- ScAlB2O6 (R-3, no. 148): GW (G0W0@r2SCAN) calculated smallest valence-to-conduction band separation at the same k-point 8.28 eV, quasiparticle weight at the valence band maximum 0.80, renormalisation factor Z at the conduction-band minimum 0.80